Simulation summary

1. MgCd2Hg2O5 (P1, #1): PBEsol+D3(BJ) (remark: doubtful: it includes the strain energy of another functional's geometry) energy relative to the composition-weighted average of MgCd4O5 and MgHg4O5 in their I-4 forms -2.961 meV atom⁻¹